Simulation summary

We ran DFT (r2SCAN) on Cr5B4 in Pnma and found that its unit cell volume is 319.7 Å³ and its number of atoms in the cell is 36. When TlFeBr$_3$ in Pnma is calculated with r2SCAN+U+rVV10, the volume of the conventional unit cell (20 atoms) is 550.8 Å³ and the volume per atom is 27.54 Å³. When Ta$_9$B$_{19}$N$_{25}$ in P3 is calculated with DFT (r2SCAN), the unit cell volume is 416.0 Å³ and the number of atoms in the cell is 53. We ran DFT (r2SCAN) on WFe3Si2 in P4/mmm and found that its volume of the unit cell is 66.26 Å³ and its number of formula units Z is 1.